| Crystal | Space group | Theory | Remark | Result |
|---|---|---|---|---|
| cubic perovskite F₃KMn | - | PBEsol | - | conventional cell volume (Z = 1) 73.16 Å³; volume per atom 14.63 Å³ |
| Co₅RhSc₆ | Cmmm | r2SCAN | - | cell volume (24 atoms) 376.6 Å³ |
| Fe₃O₁₂Te₄ | P2₁/c | r2SCAN+U | - | unit-cell volume (Z = 4) 1027 Å³ |
| MgTe₄V₂ | C2/m | SevenNet-l3i5 (machine-learned potential) | - | conventional cell volume 359.1 Å³; number of atoms in the cell 14 |
| CGeSi₂ | P4̄m2 | PET-MAD-S 1.6 (machine-learned potential) | - | cell volume 59.80 Å³; number of atoms in the cell 4; volume per atom 14.95 Å³ |
| MnNiO₄Ti | Imma | PBEsol | not the ground state | volume of the conventional unit cell (Z = 4) 296.8 Å³ |
| B₃Ta₅ | I4/mmm | r2SCAN | - | cell volume 226.7 Å³; number of atoms in the cell 16 |
| RbMn(CN)3 | P21/c | r2SCAN | - | unit-cell volume (Z = 4) 534.7 Å³; volume per atom 16.71 Å³ |